Simulation summary

PET-OMat-S (machine-learned potential) gives Ga4Al4Sb5As3 (space group P3m1) a conventional cell volume of 442.0 Å³ and a number of formula units Z of 1.
DFT (PBEsol) gives ZrWC2 (space group P-6m2) a conventional cell volume (4 atoms) of 46.22 Å³.
r2SCAN meta-GGA gives WTi5 (space group C2/m) a conventional cell volume of 202.7 Å³, a number of formula units Z of 2 and a volume per atom of 16.89 Å³.
DFT (PBEsol) gives InAl (space group Pmmn) a conventional cell volume of 85.65 Å³, a number of formula units Z of 2 and a volume per atom of 21.41 Å³.